Task: estimate the r²SCAN+rVV10 result for amorphous Se-Si (17 at.% Si, balance Se) (remark: a learned potential made the glass).
Answer: harmonic cV at 100 K 0.227 kJ/(kg K), harmonic cV at 150 K 0.272 kJ/(kg K), harmonic cV at 200 K 0.299 kJ/(kg K), harmonic cV at 250 K 0.316 kJ/(kg K), harmonic cV at room temperature 0.326 kJ/(kg K) and harmonic cV at 400 K 0.337 kJ/(kg K)

Q: What does HSE06 give for the N_O–v_O pair in bixbyite diindium trioxide (remark: shallow levels aren't counted)?
A: The most negative stable charge state is 1 e.

Task: estimate the r2SCAN result for tetragonal MgO2Zn in I41/amd ((001) biaxial strain, ε = -2.25%).
Answer: strain perpendicular to the (001) plane 2.348 %

Task: estimate the r2SCAN result for cubic CuIrRuSi in F-43m.
Answer: N(EF) including spin-orbit coupling 1.03 per eV per atom and cohesive energy with SOC 5.56 eV/atom

Q: What does r2SCAN give for ZrNi2P2 in I4/mmm?
A: The unscreened Drude plasma energy is 3.97 eV, the ħω of the lowest plasmon is 21.02 eV, the solar absorptance at zero transmittance is 43 %, the visible light transmittance of a 10 nm film is 25 %, the hyperbolic window width is 0.00 eV and the average imaginary part of the interband relative permittivity (800–2500 nm) is 40.

Q: What does r²SCAN+rVV10 give for NaCePdSe3 in P21/m?
A: The density of electronic states at εF is 0.31 per eV per atom.

Q: What does r2SCAN give for tetragonal BCu2NiS4 in I-4?
A: The magnetization M is 0.00 μB/atom.

Q: What does r2SCAN give for a (10-10)-oriented surface of hexagonal Dy5Tl3 in P63/mcm (outermost layer Tl, subsurface Dy)?
A: The surface formation energy is 1.20 J m⁻².

Task: estimate the r2SCAN result for Ho6Zn23 in Fm-3m.
Answer: B0 87 GPa

Task: estimate the r2SCAN result for hexagonal lithium zinc antimonide in P63mc.
Answer: formation energy -0.46 eV/atom

Q: What does r2SCAN give for tetragonal La2MnRh4Sb3 in P-4m2?
A: The 5d-projected electron count per La site in the occupied bands is 2.2, the occupied La 5d band center relative to the Fermi level is -2.50 eV, the 4f-projected electron count per La site in the occupied bands is 0.2, the occupied La 4f band center relative to the Fermi level is -1.89 eV, the 3d-projected electron count per Mn site in the occupied bands is 5.5 and the occupied Mn 3d band center relative to the Fermi level is -3.21 eV.

Q: What does HSE06 give for triclinic Ca6Mn7O24Sr2Ti in P1?
A: The maximum absolute local magnetic moment on Mn (atomic-sphere integration) is 2.58 μ_B.

Task: estimate the r2SCAN result for orthorhombic CaGeIrPtSi in Pmm2 (superlattice with 1/1 periodicity).
Answer: atomic volume 17.6 A^3/atom

Task: estimate the PBEsol+SOC result for L12 Ir3Sc in Pm-3m.
Answer: (1/ρ)(dρ/dT) at room temperature 0.36 % per K, ρ(77 K) 4.1 micro-ohm cm, 8 nm wire resistivity at room temperature along the best of three axes 33 micro-ohm cm, current-weighted MFP at room temperature 3.4 nm, Drude lifetime τD at room temperature 6.2 fs and κe (Wiedemann–Franz, 300 K) 31 W/m-K

Q: What does r2SCAN give for monoclinic Ca4InZn in C2/c?
A: The plasma frequency is 2.18 eV, the Fermi velocity vF (rms) is 3.30 ×10⁵ m/s, the bulk resistivity × electron mean free path is 37.8 ×10⁻¹⁶ Ω m², the minimum plasma energy ħω_p is 1.29 eV, the Drude plasma energy (maximum over directions) is 2.84 eV and the resistivity scaling figure of merit ρλ for the best axis is 25.5 ×10⁻¹⁶ Ω m².

Task: estimate the r2SCAN result for tetragonal CaMgS2 in P4/mmm.
Answer: me* 0.37 m₀

Task: estimate the BEEF-vdW result for orthorhombic HfSiW in Pnma.
Answer: atomic volume 16.6 A^3/atom

Q: What does r2SCAN give for tetragonal Al4Cu2Fe in I4/mmm?
A: The density ρ is 4.93 g/cm³, the decomposition energy (negative if stable) is 52 meV/atom, the E_coh per atom is 4.04 eV/atom and the Fermi-level density of states is 0.30 per eV per atom.

Task: estimate the PBEsol result for orthorhombic C2CoLu in Amm2.
Answer: minimum optical phonon frequency ω_min at the Γ point (imaginary modes negative) 176.2 cm^-1

Task: estimate the r2SCAN result for monoclinic CaNb2O6 (calcium metaniobate) in C2/m.
Answer: magnitude of the Nb quadrupole coupling constant 32.6 MHz and highest nuclear quadrupole resonance frequency of niobium 5.23 MHz

Task: estimate the PBEsol result for hexagonal CaMgSi (calcium magnesium silicide) in P63mc (remark: doubtful).
Answer: phonon-limited basal-plane resistivity at room temperature 45.44 micro-ohm cm, phonon contribution to the c-axis resistivity at room temperature 78.06 micro-ohm cm, electron-phonon interaction constant lambda 0.122 and mean free path le of conduction electrons at room temperature 19.71 nm

Q: What does r²SCAN+SOC give for electrons in BiZnO2F in P4mm?
A: The maximum power factor per unit relaxation time (PF/τ) at room temperature is 2.7 ×10¹⁰ W/(m K² s), the maximum power factor per unit relaxation time (PF/τ) at 600 K is 7.4 ×10¹⁰ W/(m K² s) and the maximum power factor per unit relaxation time (PF/τ) at 900 K is 13 ×10¹⁰ W/(m K² s).

Q: What does r²SCAN+rVV10 give for cubic Au2BiSr in Fm-3m?
A: The L* is 80, the redness (a*) is 11, the CIE b* is 3 and the colour coordinate C* (CIELAB) is 11.

Task: estimate the r2SCAN result for tetragonal As2LaO2YZn2 in P4mm.
Answer: isochoric specific heat capacity (298 K) 0.333 kJ/(kg K)